Simulation summary

AuCuF6 (R-3) was studied in rev-vdW-DF2, where its V/N equals 13.4 Å³/atom.

Within PET-OMat-S (machine-learned potential), Au2GeTe3 (Imm2) is found to have a V/N of 31.4 Å³/atom.

Within r2SCAN, ScZrNi2Sn2 (R3m) is found to have a V/N of 19.2 Å³/atom.

Within r2SCAN, YTiZr (P3m1) is found to have a V/N of 23.8 Å³/atom.

Within r2SCAN, Nb4Ni2N (Fd-3m) is found to have a V/N of 13.9 Å³/atom.

Within AM05, Sr2GeS4 (P2_1/m) is found to have a V/N of 25.2 Å³/atom.

Within r2SCAN, CsRbGa2H8 (R-3m) is found to have a V/N of 18.8 Å³/atom.

4H-SnS2 was studied in LDA, where its V/N equals 21.7 Å³/atom.